DFT-r2SCAN predicts that YIrGa3 [P21/m] has a field gradient Vzz (Y) of 5.76 ×10²¹ V/m² and a field gradient's asymmetry (Y) of 0.05. DFT-r2SCAN predicts that the (010) surface of CaV4O6 [Cmcm] (ending in 2 O over O) has a work function of 4.3 eV. DFT-r2SCAN predicts that the (100) surface of Rb2KTcO4 [I-4] (12.7 Å film) has a surface ionization energy of 2.9 eV. r²SCAN+U+rVV10 gives Br6 Cs1 Mg1 Ti1 [C2, monoclinic] an effective density of valence states at 300 K of 4.9e+20 per cm³, a distance to the next valence band of its spin of 1.09 eV and a distance to the valence top of the other spin of 1.13 eV. DFT-r2SCAN gives MnNi2Al3 [P-3m1] a net moment of 0.0 μB per atom. DFT-HSE06 predicts that In1 Na5 O4 [Pbca, orthorhombic] has a calculated least direct gap of 3.25 eV and a calculated band gap with spin-orbit coupling of 3.25 eV. DFT-r2SCAN gives BiInO3 [Pnma] (no spin) a density of 8.51 g/cm³ and a cohesive energy of 4.17 eV/atom. DFT-HSE06 predicts that Sr2UHfN4 [P2/m] has a calculated band gap of 0.0 eV.